La4RuGa (C2/c, monoclinic) by r2SCAN -> ruthenium electric field gradient (V_zz) 14.9 ×10²¹ V/m², ruthenium electric field gradient (EFG) asymmetry parameter 0.13, absolute value of eQV_zz/h at the ruthenium nucleus 166 MHz, highest zero-field quadrupole resonance frequency of the Ru nuclei 49.6 MHz, gallium electric field gradient (V_zz) 4.91 ×10²¹ V/m², gallium electric field gradient (EFG) asymmetry parameter 0.46
BaAgRhF6 (P312, trigonal) by r2SCAN -> modulus of rigidity 11.5 GPa, modulus of elasticity in tension 32.3 GPa, negative ratio of transverse to axial strain 0.40, volumetric mass density 4.87 g/cc, bulk modulus 49.9 GPa, universal elastic anisotropy (A_U) 3.0